Simulation summary

low-temperature clinopyroxene LiCrSi2O6 was studied in r2SCAN+U, where its electrons per atom (filled shells, Cr 3d) equals 4.0, its band centre from the valence band top (filled shells, Cr 3d) equals -2.03 eV, its electrons per atom (filled shells, Si 3p) equals 0.9, its band centre from the valence band top (filled shells, Si 3p) equals -5.29 eV, its electrons per atom (filled shells, O 2p) equals 5.2 and its band centre from the valence band top (filled shells, O 2p) equals -3.53 eV. monoclinic K2In2RuO6 [C2/m] was studied in r2SCAN shifted to the HSE06 gap, where its calculated onset above band gap equals 0.03 eV, its onset of direct absorption at 10 per μm equals 1.94 eV and its efficiency of an ideal solar cell 0.5 μm thick by direct absorption equals 19.8 %. Ag4TeS7 [P1] was studied in DD-RSH-CAM, where its calculated smallest direct gap equals 2.718 eV. orthorhombic HfTiVN4 [Cmc2_1] was studied in GFN1-xTB (tight binding) (remark: doubtful: it relaxed to a cell whose proportions differ from the given one's by over 8%), where its volume equals 9 Å³ per atom. Holes in CaPO3F·2H2O [P-1] was studied in HSE06 with spin–orbit coupling (remark: The holes are so heavy that they may hop rather than move in bands, which the calculation assumes), where its Seebeck coefficient at 300 K (doping 1e+18 per cm³) equals 758 μV/K, its Seebeck coefficient at 300 K (doping 1e+19 per cm³) equals 560 μV/K, its Seebeck coefficient at 300 K (doping 1e+20 per cm³) equals 361 μV/K and its Seebeck coefficient at 300 K (doping 1e+21 per cm³) equals 160 μV/K. a-Ta0.92Zr0.08O2.46 was studied in r2SCAN+rVV10 (remark: a learned potential made the glass), where its electronic dielectric constant equals 4.41 and its static dielectric constant equals 21.5. ScAgZnSn [Pmmm] was studied in r²SCAN, where its volume equals 19 Å³ per atom. Within r²SCAN, rhombohedral Y2ZnNi3 [R-3m] is found to have an energy of formation of -0.4 eV per atom. rhombohedral BaMgAu2 [R-3m] was studied in HSE12s, where its volume equals 28 Å³ per atom. Within GGA-PBEsol, ilmenite-type LiNbO3 (strained +1.5% in shear between [1-100] and [11-20]) is found to have a lowest optical phonon at the zone centre (negative if imaginary) of 167.8 cm⁻¹. A Bi-on-Se antisite (Bi_Se) in orthorhombic Bi2Se3 (Wyckoff 4c, x = 0.22, y = 0.25, z = 0.3, in the chemical potential limit that most favors the defect) was studied in r2SCAN+rVV10 with HSE06 band edges (remark: further charges may be stable), where its formation energy with Fermi level at valence band top (charge +3) equals -1.32 eV, its formation energy with Fermi level at valence band top (charge +2) equals -0.51 eV, its formation energy with Fermi level at valence band top (charge +1) equals 0.07 eV, its formation energy with Fermi level at valence band top (charge 0) equals 1.09 eV and its formation energy with Fermi level at valence band top (charge -1) equals 1.92 eV. orthorhombic Cs2NiPt3Ge4 (001) [I2_12_12_1] (nonmagnetic calculation) was studied in r²SCAN, where its work function equals 1.1 eV. Within r²SCAN, tetragonal CaRu2As2 (001) [I4/mmm] (terminated by half a plane of Ca over As) is found to have an outer atoms move out from slab middle (Ca) of -0.43 Å. orthorhombic Na5InCl8 [Cmmm] was studied in r2SCAN+rVV10, where its hole mass (along a) equals 1.3 m_e, its hole mass (along b) equals 7.7 m_e and its hole mass (along c) equals 7.8 m_e. monoclinic Na3Ce2CrS6 [C2/m] was studied in r²SCAN, where its net moment equals 0.4 μB per atom. tetragonal GdY3RuI5 [P4_2/nnm] was studied in r²SCAN, where its density equals 5.49 g/cm³, its energy above competing phases equals 5 meV/atom and its cohesive energy equals 4.17 eV/atom. Within r²SCAN, Mn2Si [Immm] is found to have a mean Bader charge (Mn) of 0.30 e and a mean Bader charge (Si) of -0.60 e. monoclinic AgZrCl6 [C2/m] was studied in r2SCAN+rVV10, where its net moment equals 0.0 μB per atom. gupeiite (Fe3Si) (for T = 600 K) was studied in r²SCAN (remark: metallic, and in good metals electrons carry most of the heat; by PBEsol, their part is 28 W/(m K) at 300 K; the lattice part leaves out scattering by electrons, so may be too high), where its lattice thermal conductivity equals 6.3 W/(m K), its isotopically pure lattice thermal conductivity equals 6.3 W/(m K), its lattice thermal conductivity in 100 nm grains equals 6.0 W/(m K), its lattice thermal diffusivity equals 1.7 mm²/s, its isochoric heat capacity equals 3.62 MJ/(m³ K) and its heat capacity weighted anharmonic linewidth percent of frequency equals 3.7. Within r²SCAN, tetragonal ScIn(PO4)2 [I-4m2] (remark: signs depend on the cell's orientation) is found to have an electrons' part of the Pockels coefficient (r51) of -0.47 pm/V and an electrons' part of the Pockels coefficient (r13) of -0.53 pm/V. Within HSE, Na on Sn's site in rutile SnO2 [P42/mnm] is found to have a transition level above valence band (0/-1) of 1.26 eV, a transition level below conduction band (0/-1) of 1.58 eV, a transition level above valence band (-1/-2) of 1.59 eV, a transition level below conduction band (-1/-2) of 1.25 eV, a transition level above valence band (-2/-3) of 1.73 eV and a transition level below conduction band (-2/-3) of 1.11 eV. Li substituting for Mg (Li_Mg) in cubic Mg3As2 [Ia-3] was studied in HSE (remark: further charges may be stable), where its transition level above valence band (0/-1) equals 0.13 eV and its transition level below conduction band (0/-1) equals 1.92 eV. BeAl2SeS3 [Pnma] was studied in HSE06+D3, where its energy of formation equals -1.1 eV per atom. Within r2SCAN with spin–orbit coupling, valence-band holes in orthorhombic Na2ZnSi2O6 [Fdd2] (remark: The holes are so heavy that they may hop rather than move in bands, which the calculation assumes) is found to have a Seebeck coefficient at 600 K (doping 1e+18 per cm³) of 857 μV/K, a Seebeck coefficient at 600 K (doping 1e+19 per cm³) of 658 μV/K, a Seebeck coefficient at 600 K (doping 1e+20 per cm³) of 460 μV/K and a Seebeck coefficient at 600 K (doping 1e+21 per cm³) of 263 μV/K. Within HSE, monoclinic C13H13N3O [Pc] is found to have a calculated least direct gap of 3.94 eV and a calculated band gap with spin-orbit coupling of 3.94 eV. Within r²SCAN, Mg substituting for In (Mg_In) (12-fold site) in rhombohedral NiIn4 [R-3m] (1 out of 28) (remark: doubtful: the cells may differ in a second way, such as a distortion that only some of them made, so their differences needn't come from the stated change) is found to have a density of states within about 0.4 eV of the Fermi level of 0.417 states/eV per atom. Within r²SCAN, orthorhombic AgScZrS4 [Imma] is found to have a static permittivity of 24. rhombohedral Ge2Se3 [R-3m] was studied in r2SCAN+rVV10, where its electrons per atom (filled shells, Ge 4s) equals 1.6, its band centre from the Fermi level (filled shells, Ge 4s) equals -8.24 eV, its electrons per atom (filled shells, Ge 4p) equals 2.2, its electrons per atom (filled shells, Se 4p) equals 4.3 and its band centre from the Fermi level (filled shells, Se 4p) equals -3.43 eV. Within r²SCAN, rhombohedral Y4Ag2AuGa [R-3m] is found to have a mean Bader charge (Y) of 1.62 e, a mean Bader charge (Ag) of -1.41 e, a mean Bader charge (Au) of -2.05 e and a mean Bader charge (Ga) of -1.61 e. Within r2SCAN+rVV10 shifted to the HSE06 gap, SbAsSe3 [Pnma] is found to have a refractive index at 589 nm (along a) of 5.38, a refractive index at 589 nm (along b) of 6.68 and a refractive index at 589 nm (along c) of 4.94. Within HSE, rhombohedral HgCd3S4 [R3m] is found to have a calculated band gap of 1.5 eV. Al substituting for Si complexed with vanadium substituting for Si in 4H-SiC was studied in HSE, where its net spin moment (charge 0) equals 0 μB, its net spin moment (charge -1) equals 1 μB and its net spin moment (charge -2) equals 2 μB.